Within DFT-r2SCAN, La2PdPt4Zn3 in P-4m2 is found to have a La 5d PDOS at E_F (states/eV/La atom) of 0.73, a La 4f PDOS at E_F (states/eV/La atom) of 0.062, a Pd 4d PDOS at E_F (states/eV/Pd atom) of 0.27, a Pt 5d PDOS at E_F (states/eV/Pt atom) of 0.19 and a Zn 3d PDOS at E_F (states/eV/Zn atom) of 0.011.
Within DFT-r2SCAN, Pd5ZnIn2 in Pbam is found to have a Pd 4d PDOS at E_F (states/eV/Pd atom) of 0.12, a Zn 3d PDOS at E_F (states/eV/Zn atom) of 0.005, an In 5s PDOS at E_F (states/eV/In atom) of 0.081 and an In 5p PDOS at E_F (states/eV/In atom) of 0.28.
A15 Nb3Ga was studied in DFT-r2SCAN, where its Nb 4d PDOS at E_F (states/eV/Nb atom) equals 1.72, its Ga 4s PDOS at E_F (states/eV/Ga atom) equals 0.048 and its Ga 4p PDOS at E_F (states/eV/Ga atom) equals 0.49.
Within DFT-r2SCAN, Sr2Pd4GeP3 in P-4m2 is found to have a Sr 4d PDOS at E_F (states/eV/Sr atom) of 0.37, a Pd 4d PDOS at E_F (states/eV/Pd atom) of 0.44, a Ge 4s PDOS at E_F (states/eV/Ge atom) of 0.14, a Ge 4p PDOS at E_F (states/eV/Ge atom) of 0.36 and a P 3p PDOS at E_F (states/eV/P atom) of 0.64.
Within DFT-r2SCAN, BaMgAl in Pnma is found to have a Ba 5d PDOS at E_F (states/eV/Ba atom) of 1.02 and an Al 3p PDOS at E_F (states/eV/Al atom) of 1.68.
Within DFT-r2SCAN, Ti3Zn2Al2 in Immm is found to have a Ti 3d PDOS at E_F (states/eV/Ti atom) of 0.97, a Zn 3d PDOS at E_F (states/eV/Zn atom) of 0.015 and an Al 3p PDOS at E_F (states/eV/Al atom) of 0.14.
Within DFT-r2SCAN, Ba2Cd3In in Cm is found to have a Ba 5d PDOS at E_F (states/eV/Ba atom) of 0.81, a Cd 4d PDOS at E_F (states/eV/Cd atom) of 0.006, an In 5s PDOS at E_F (states/eV/In atom) of 0.032 and an In 5p PDOS at E_F (states/eV/In atom) of 0.84.
Ba2InGe2 in C2/m was studied in DFT-r2SCAN, where its Ba 5d PDOS at E_F (states/eV/Ba atom) equals 0.53, its In 5s PDOS at E_F (states/eV/In atom) equals 0.053, its In 5p PDOS at E_F (states/eV/In atom) equals 0.40, its Ge 4s PDOS at E_F (states/eV/Ge atom) equals 0.024 and its Ge 4p PDOS at E_F (states/eV/Ge atom) equals 0.41.